First-principles data

Li<sub>2</sub>HgSiSe<sub>4</sub> [I-42m, #121] | r2SCAN's bands fitted to HSE06's (with spin-orbit coupling) | band gap of the bands used, in HSE06 with spin-orbit coupling 2.16 eV
Cs<sub>2</sub>SiSe<sub>3</sub> [C2/m, #12] | r2SCAN's bands fitted to HSE06's (with spin-orbit coupling) | band gap of the bands used, in HSE06 with spin-orbit coupling 3.15 eV
LuSc5Au6Sb8 [I-4], temperature: 600, bands: hse06, carriers: holes, doping: 19 | r2SCAN's bands fitted to HSE06's (with spin-orbit coupling) | band gap of the bands used, in HSE06 with spin-orbit coupling 0.78 eV
CdI2-type tin(IV) selenide, temperature: 300, bands: hse06, carriers: electrons, doping: 19 | r2SCAN's bands fitted to HSE06's (with spin-orbit coupling) | band gap of the bands used, in HSE06 with spin-orbit coupling 1.07 eV
PtS2 [P-3m1] | r2SCAN's bands fitted to HSE06's (with spin-orbit coupling) | band gap of the bands used, in HSE06 with spin-orbit coupling 0.77 eV
CsPbSb [P3m1], temperature: 600, bands: hse06, carriers: holes, doping: 19 | r2SCAN's bands fitted to HSE06's (with spin-orbit coupling) | band gap of the bands used, in HSE06 with spin-orbit coupling 0.26 eV
ordered Sn<sub>0.5</sub>Ge<sub>0.5</sub>Te<sub>0.5</sub>Se<sub>0.5</sub> [Pmn2<sub>1</sub>, #31], temperature: 900, bands: hse06, carriers: holes, doping: 19 | r2SCAN's bands fitted to HSE06's (with spin-orbit coupling) | band gap of the bands used, in HSE06 with spin-orbit coupling 0.79 eV
BaMgHgSb<sub>2</sub> [Pnma, #62], temperature: 600, bands: hse06, carriers: holes, doping: 19 | r2SCAN's bands fitted to HSE06's (with spin-orbit coupling) | band gap of the bands used, in HSE06 with spin-orbit coupling 0.39 eV